First-principles data

Task: estimate the r²SCAN+rVV10 result for non-crystalline Si30.5B3.4O66.1 (remark: a learned potential made the glass; this method failed its lab check; its conductivities tend to be low).
Answer: kAF (T = 600 K) 1.05 W m-1 K-1

Task: estimate the DFT-r2SCAN result for ZnInHfN3 [R3m, #160].
Answer: average volume per atom 13.2 Å³ per atom

Q: What does MACE-MPA-0+D3(BJ) (machine-learned potential) give for a free-standing 2D crystal of In2Sb4Te9 [Cm, #8] (2 monolayers)?
A: The cleaving energy is 0.48 J m⁻².

Task: estimate the DFT-PBEsol result for RuAl5 [P4/mmm, #123].
Answer: average DOS within approximately ±0.2 eV of the Fermi level 0.311 states/eV per atom, isotropically averaged Drude plasma energy 6.385 eV, basal-plane Drude plasma energy ħω_p 6.864 eV, intraband plasma frequency ωp (E ∥ c) 5.300 eV, product of resistivity and electron mean free path, averaged over directions 11.52 10⁻¹⁶ Ω m² and resistivity–mean free path product in the basal plane 10.52 10⁻¹⁶ Ω m²

Task: estimate the DFT-r2SCAN result for vacancy-mediated indium diffusion on the magnesium sublattice in rock-salt MgO (1- charge state) (remark: this method missed its lab check).
Answer: migration energy for three-dimensional diffusion 2.27 eV

Task: estimate the DFT-HSE06 result for the (010) surface of MgCrO4 [C2/m] (ending in 2 O (out of 6 O) over Mg, Cr, 4 O (out of 6 O) and Mg2Cr2O4, from the bulk band edges).
Answer: valence band maximum below the vacuum level 8.24 eV

Task: estimate the DFT-r2SCAN result for ThOTe [P4/nmm, #129].
Answer: electron–LO-phonon coupling constant αe 1.18, stabilisation energy of the electron polaron 42 meV, polaron mass for electrons 0.62 mₑ, hole Fröhlich parameter αh 1.13, binding energy of the hole polaron 40 meV and polaron effective mass mp* (holes) 0.58 mₑ

Q: What does r²SCAN+rVV10 give for NiCoSe4 [C2/m, #12]?
A: The Ni 3d orbital occupancy per atom is 8.6, the barycentre of the filled part of the Ni 3d band referenced to the Fermi energy is -2.70 eV, the Co 3d orbital occupancy per atom is 7.7, the barycentre of the filled part of the Co 3d band referenced to the Fermi energy is -1.74 eV, the Se 4p orbital occupancy per atom is 4.3 and the barycentre of the filled part of the Se 4p band referenced to the Fermi energy is -3.54 eV.

Task: estimate the DFT-r2SCAN result for BaAu11Ga [C2/m, #12].
Answer: mean atoms-in-molecules (AIM) charge on Ba 1.41 e, mean atoms-in-molecules (AIM) charge on Au -0.20 e and mean atoms-in-molecules (AIM) charge on Ga 0.77 e

Q: What does DFT-r2SCAN give for Cu5SnGe [P4/mmm, #123]?
A: The Vzz at the Sn nucleus is -9.70 ×10²¹ V/m², the asymmetry parameter of the electric field gradient at Sn is 0.00, the Vzz at the Ge nucleus is 8.80 ×10²¹ V/m², the asymmetry parameter of the electric field gradient at Ge is 0.00, the magnitude of the Ge quadrupole coupling constant is 41.7 MHz and the highest Ge NQR frequency is 6.95 MHz.

Task: estimate the DFT-r2SCAN result for Yb [Im-3m, #229].
Answer: mean atoms-in-molecules (AIM) charge on Yb 0.00 e

Task: estimate the DFT-HSE06 result for ordered Ta1.5Nb0.5O5 [Cm, #8] (biaxially strained by +0.8% in the (001) plane).
Answer: a-axis length 7.727 Å, lattice constant b 7.756 Å, c-axis lattice parameter 6.762 Å, ρ 6.806 g/cm³, ⟨dNN⟩ 1.931 Å and shortest center-to-vertex distance in the O coordination polyhedron 1.864 Å